Simulation summary

La2B8O15 (P2/c), at 600 K / r2SCAN meta-GGA / percentage ratio of third-order to harmonic forces under classical thermal sampling 15 / % of heat-carrying phonon scattering from 4ph processes 9 / coherences' conductivity κ$_{C}$ as a percentage of total lattice thermal conductivity 35
Zr3O3N2 (Cmc21), at 600 K / r2SCAN meta-GGA / percentage ratio of third-order to harmonic forces under classical thermal sampling 18 / % of heat-carrying phonon scattering from 4ph processes 14 / coherences' conductivity κ$_{C}$ as a percentage of total lattice thermal conductivity 14
cubic Rb$_{2}$NaCrF$_{6}$ (Fm$\bar{3}$m), evaluated at temperature T = 300 K / r2SCAN+U / percentage ratio of third-order to harmonic forces under classical thermal sampling 21 / % of heat-carrying phonon scattering from 4ph processes 20 / coherences' conductivity κ$_{C}$ as a percentage of total lattice thermal conductivity 8
cubic HoNiSb (F$\bar{4}$3m), evaluated at temperature T = 600 K / r2SCAN meta-GGA / percentage ratio of third-order to harmonic forces under classical thermal sampling 20 / % of heat-carrying phonon scattering from 4ph processes 13 / coherences' conductivity κ$_{C}$ as a percentage of total lattice thermal conductivity 2
fluorite calcium difluoride, evaluated at temperature T = 300 K / r2SCAN meta-GGA / percentage ratio of third-order to harmonic forces under classical thermal sampling 19 / % of heat-carrying phonon scattering from 4ph processes 12 / coherences' conductivity κ$_{C}$ as a percentage of total lattice thermal conductivity 5
triclinic Na$_{2}$ZrGe$_{2}$O$_{7}$ (P$\bar{1}$), evaluated at temperature T = 300 K / r2SCAN meta-GGA / percentage ratio of third-order to harmonic forces under classical thermal sampling 16 / % of heat-carrying phonon scattering from 4ph processes 24 / coherences' conductivity κ$_{C}$ as a percentage of total lattice thermal conductivity 38
CrPSe2S2 (C2/m), at 600 K / r2SCAN+rVV10 / percentage ratio of third-order to harmonic forces under classical thermal sampling 23 / % of heat-carrying phonon scattering from 4ph processes 10 / coherences' conductivity κ$_{C}$ as a percentage of total lattice thermal conductivity 3
monoclinic AgMgZnF$_{6}$ (C2/c), evaluated at temperature T = 300 K / r2SCAN meta-GGA / percentage ratio of third-order to harmonic forces under classical thermal sampling 23 / % of heat-carrying phonon scattering from 4ph processes 8 / coherences' conductivity κ$_{C}$ as a percentage of total lattice thermal conductivity 15
Ba2TmInSe5 (Cmc21), at 300 K / r2SCAN+rVV10 / percentage ratio of third-order to harmonic forces under classical thermal sampling 21 / % of heat-carrying phonon scattering from 4ph processes 7 / coherences' conductivity κ$_{C}$ as a percentage of total lattice thermal conductivity 7
rhombohedral CaBiO$_{3}$ (R3), evaluated at temperature T = 300 K / r2SCAN meta-GGA / percentage ratio of third-order to harmonic forces under classical thermal sampling 19 / % of heat-carrying phonon scattering from 4ph processes 6 / coherences' conductivity κ$_{C}$ as a percentage of total lattice thermal conductivity 9
MgGa2Se4 (I-4), at 300 K / r2SCAN+rVV10 / percentage ratio of third-order to harmonic forces under classical thermal sampling 18 / % of heat-carrying phonon scattering from 4ph processes 7 / coherences' conductivity κ$_{C}$ as a percentage of total lattice thermal conductivity 1
orthorhombic Ba$_{2}$LaAlS$_{5}$ (Cmc2$_{1}$), evaluated at temperature T = 600 K / r2SCAN+rVV10 / percentage ratio of third-order to harmonic forces under classical thermal sampling 28 / % of heat-carrying phonon scattering from 4ph processes 13 / coherences' conductivity κ$_{C}$ as a percentage of total lattice thermal conductivity 17
RbBe2(BO3)F2 (R-3c), at 300 K / r2SCAN meta-GGA / percentage ratio of third-order to harmonic forces under classical thermal sampling 14 / % of heat-carrying phonon scattering from 4ph processes 19 / coherences' conductivity κ$_{C}$ as a percentage of total lattice thermal conductivity 8
tetragonal Sr$_{4}$SiP$_{4}$ (P4$_{2}$/nmc), evaluated at temperature T = 600 K / r2SCAN+rVV10 / percentage ratio of third-order to harmonic forces under classical thermal sampling 27 / % of heat-carrying phonon scattering from 4ph processes 8 / coherences' conductivity κ$_{C}$ as a percentage of total lattice thermal conductivity 10
orthorhombic NaGe$_{2}$N$_{3}$ (Cmc2$_{1}$), evaluated at temperature T = 300 K / r2SCAN meta-GGA / percentage ratio of third-order to harmonic forces under classical thermal sampling 14 / % of heat-carrying phonon scattering from 4ph processes 6 / coherences' conductivity κ$_{C}$ as a percentage of total lattice thermal conductivity 1
Pr(SO4)Cl (P21/c), at 300 K / r2SCAN meta-GGA / percentage ratio of third-order to harmonic forces under classical thermal sampling 13
trigonal CaMg$_{5}$As$_{4}$ (P$\bar{3}$m1), evaluated at temperature T = 600 K / r2SCAN meta-GGA / percentage ratio of third-order to harmonic forces under classical thermal sampling 28 / % of heat-carrying phonon scattering from 4ph processes 24 / coherences' conductivity κ$_{C}$ as a percentage of total lattice thermal conductivity 24
monoclinic Ho$_{2}$Te$_{4}$O$_{11}$ (C2/c), evaluated at temperature T = 600 K / r2SCAN meta-GGA / percentage ratio of third-order to harmonic forces under classical thermal sampling 22 / % of heat-carrying phonon scattering from 4ph processes 15 / coherences' conductivity κ$_{C}$ as a percentage of total lattice thermal conductivity 37
rhombohedral Sr$_{3}$ScCrO$_{6}$ (R$\bar{3}$c), evaluated at temperature T = 300 K / r2SCAN+U / percentage ratio of third-order to harmonic forces under classical thermal sampling 13 / % of heat-carrying phonon scattering from 4ph processes 6 / coherences' conductivity κ$_{C}$ as a percentage of total lattice thermal conductivity 11
K2Ta4O11 (R-3c), at 300 K / r2SCAN meta-GGA / percentage ratio of third-order to harmonic forces under classical thermal sampling 13 / % of heat-carrying phonon scattering from 4ph processes 23 / coherences' conductivity κ$_{C}$ as a percentage of total lattice thermal conductivity 34
rhombohedral MnPd$_{3}$O$_{8}$ (R$\bar{3}$m), evaluated at temperature T = 300 K / r2SCAN meta-GGA / percentage ratio of third-order to harmonic forces under classical thermal sampling 13 / % of heat-carrying phonon scattering from 4ph processes 3 / coherences' conductivity κ$_{C}$ as a percentage of total lattice thermal conductivity 0.00
cubic Si$_{7}$C (P$\bar{4}$3m), evaluated at temperature T = 300 K / r2SCAN meta-GGA / percentage ratio of third-order to harmonic forces under classical thermal sampling 14 / % of heat-carrying phonon scattering from 4ph processes 5 / coherences' conductivity κ$_{C}$ as a percentage of total lattice thermal conductivity 0.00
tetragonal BiAlSeCl$_{4}$ (I$\bar{4}$), evaluated at temperature T = 300 K / r2SCAN+rVV10 / percentage ratio of third-order to harmonic forces under classical thermal sampling 19 / % of heat-carrying phonon scattering from 4ph processes 27 / coherences' conductivity κ$_{C}$ as a percentage of total lattice thermal conductivity 53
rhombohedral Na$_{3}$AuS$_{2}$ (R$\bar{3}$c), evaluated at temperature T = 300 K / r2SCAN meta-GGA / percentage ratio of third-order to harmonic forces under classical thermal sampling 25 / % of heat-carrying phonon scattering from 4ph processes 8 / coherences' conductivity κ$_{C}$ as a percentage of total lattice thermal conductivity 11